Calculated properties

- CaAg2Ga (R-3m): r2SCAN resistivity times mean free path along worst axis 17.2 ×10⁻¹⁶ Ω m²
- Ti3AsN2 (P63/mmc): r2SCAN resistivity times mean free path along worst axis 11.3 ×10⁻¹⁶ Ω m²
- YMgAl2 (P4/mmm): r2SCAN field gradient Vzz (Y) -1.33 ×10²¹ V/m², field gradient's asymmetry (Y) 0.00, field gradient Vzz (Mg) 0.47 ×10²¹ V/m², field gradient's asymmetry (Mg) 0.00, quadrupole coupling size (Mg) 2.27 MHz, highest NQR line (Mg) 0.682 MHz
- PtP2S6 (R3): r2SCAN+rVV10 electron density of states mass 5.3 m_e, effective density of conduction states at 300 K 3.1e+20 per cm³, distance to the next conduction band 0.30 eV, hole mass 2.5 m_e, hole density of states mass 10 m_e, effective density of valence states at 300 K 8.1e+20 per cm³
- Ca4 Ge3 Pt4 (No. 15): r2SCAN plasma frequency 2.10 eV, rms Fermi velocity 3.54 ×10⁵ m/s, resistivity times mean free path 43.3 ×10⁻¹⁶ Ω m², lowest plasma frequency 1.57 eV, highest plasma frequency 2.81 eV, resistivity times mean free path along best axis 26.6 ×10⁻¹⁶ Ω m²
- As2 Eu1 Ru2 (No. 139): r2SCAN reflectance (450 nm) 47 %, reflectance (550 nm) 45 %, reflectance (633 nm) 45 %, reflectance (650 nm) 45 %
- Cs1 Mo1 N3 O11 (No. 5): r2SCAN elastic constant (C46) -0.1 GPa
- Ba1 In3 Ru1 (No. 221): r2SCAN states at the Fermi level 0.55 per eV per atom
- Ga1 In1 Na2 Se4 (No. 82): r2SCAN volume 28.4 Å³/atom
- Al4 As1 Sb3 (No. 215), Sb-on-Al antisite (Sb$_{Al}$): r2SCAN+rVV10 with HSE06 band edges (remark: further charges may be stable) transition level above valence band (+2/+1) 0.43 eV, transition level below conduction band (+2/+1) 0.99 eV, transition level above valence band (+1/0) 0.86 eV, transition level below conduction band (+1/0) 0.56 eV
- Ba3 S7 Sb2 (No. 15): r2SCAN+rVV10 electron density of states mass 2.3 m_e, effective density of conduction states at 300 K 8.6e+19 per cm³, distance to the next conduction band 0.00 eV, hole mass 3.6 m_e, hole density of states mass 6.6 m_e, effective density of valence states at 300 K 4.2e+20 per cm³
- N1 S1 Y1 Zn1 (No. 166): rVV10 lowest optical phonon at the zone centre (negative if imaginary) 49.60 cm⁻¹